Calculated properties

CaSnBr4 (C2/m); r2SCAN+rVV10; conventional cell volume (12 atoms): 397.3 Å³; volume per atom: 33.11 Å³
LiMg4Cu4Ge4 (P-43m, No. 215); r2SCAN+rVV10; unit cell volume (Z = 1): 206.7 Å³